First-principles data

formula & space group & method & remark & result \\
\hline
Mo₅PtTa₆ & Immm, #71 & r²SCAN & - & unit-cell volume 398.2 Å³; number of formula units Z 2 \\
BrSbZn₂ & P3m1, #156 & PBEsol & - & unit-cell volume (4 atoms) 112.0 Å³ \\
Cu₂GaInS₄ & I4̄2m, #121 & r2SCANh & - & unit-cell volume 316.8 Å³; number of formula units Z 2 \\
AgCd2InS4 & I-42m & r²SCAN & - & unit-cell volume (Z = 2) 400.2 Å³ \\
P₄PdSn₃ & Fmm2, #42 & PBEsol & - & unit-cell volume 763.4 Å³; number of formula units Z 4 \\
Au₄GeMg₂Zr & P4/mmm, #123 & r2SCAN+SOC & - & unit-cell volume (8 atoms) 145.7 Å³ \\
BrF₅ & Cmc2₁, #36 & PBEsol+D3(BJ) & - & unit-cell volume 312.7 Å³; number of atoms in the cell 24 \\
Ge₂PSb₃Zn₂ & C2, #5 & r²SCAN & - & unit-cell volume 416.9 Å³; number of atoms in the cell 16 \\
O₄Sr₅ & R3̄m, #166 & r²SCAN & - & unit-cell volume (hexagonal axes) 547.6 Å³; number of atoms in the cell 27 \\
MgZnSSe & P3m1 & LDA & - & unit-cell volume (4 atoms) 86.98 Å³ \\
NaRhSSe & R3m & PBEsol & - & unit-cell volume (hexagonal axes, Z = 3) 229.4 Å³ \\
Hf7Ti4N12 & R-3m & r²SCAN & - & unit-cell volume (hexagonal axes) 792.8 Å³; number of atoms in the cell 69 \\
CGe₂Si₉ & P3m1, #156 & PBE+D3 & - & unit-cell volume (Z = 1) 230.5 Å³ \\
PdPt₂RuSi₄ & Pm, #6 & r²SCAN & - & unit-cell volume 117.3 Å³; number of atoms in the cell 8 \\
S₂Se₃TeZr₃ & P1, #1 & r2SCAN+D3(BJ) & - & unit-cell volume (9 atoms) 231.8 Å³ \\
BaO₆Ru₂Sr & P4/mmm, #123 & PBE & - & unit-cell volume 128.9 Å³; number of atoms in the cell 10; volume per atom 12.89 Å³ \\
CHfPbSn & P3m1, #156 & rev-vdW-DF2 & - & unit-cell volume (Z = 3) 271.6 Å³; volume per atom 22.63 Å³ \\
Cr2NCl & P3m1 & RPBE & doubtful & unit-cell volume 54.13 Å³; number of formula units Z 1 \\
antifluorite Mg2Ge & Fm-3m & r2SCAN+rVV10 & - & unit-cell volume (Z = 4) 256.3 Å³ \\
FeRh3Al2 & P4/mmm & HISS & - & unit-cell volume 79.01 Å³; number of formula units Z 1; volume per atom 13.17 Å³ \\
Ba2ZrTe2S2 & I4/mmm & r2SCAN+rVV10 & - & unit-cell volume 439.7 Å³; number of formula units Z 2 \\
GaNiTi₂ & P4/mmm, #123 & r²SCAN & - & unit-cell volume (4 atoms) 57.17 Å³ \\
Zr3Mo & Imma & HSE06 & - & unit-cell volume 334.7 Å³; number of atoms in the cell 16; volume per atom 20.92 Å³ \\
C₄SiZr₃ & P6₃mc, #186 & PET-OMat-S (machine-learned potential) & - & unit-cell volume 228.5 Å³; number of atoms in the cell 16; volume per atom 14.28 Å³ \\